Simulation summary

r2SCAN predicts that P substituting for Te (next to 1 Cd and 3 Zn) in Cd2Zn2S3Te (P3m1) (1 in 6) has a lattice parameter along the a axis of 4.045 Å, a cell length c of 27.19 Å, a ⟨dNN⟩ (dopant site, 4-fold coordination) of 2.344 Å and a relative change in mean atomic volume of -2.081 %.